First-principles data

At the r²SCAN level, La3CuSnS7 (P63) (temp. 600 K) shows an a-axis lattice thermal conductivity of 0.97 W/(m K), a lattice thermal conductivity κl in the b direction of 0.97 W/(m K) and a κL along c of 1.1 W/(m K).
According to r²SCAN, Ga2S3 (Imm2) (at 300 K) has an a-axis lattice thermal conductivity of 22 W/(m K), a lattice thermal conductivity κl in the b direction of 10 W/(m K) and a κL along c of 9.2 W/(m K).
According to r²SCAN+rVV10, InAlSeS2 (Cmc21) (temp. 300 K) has an a-axis lattice thermal conductivity of 6.8 W/(m K), a lattice thermal conductivity κl in the b direction of 1.1 W/(m K) and a κL along c of 6.1 W/(m K).
At the r²SCAN level, LaS2 (Pnma) (temp. 300 K) shows an a-axis lattice thermal conductivity of 3.1 W/(m K), a lattice thermal conductivity κl in the b direction of 2.3 W/(m K) and a κL along c of 3.1 W/(m K).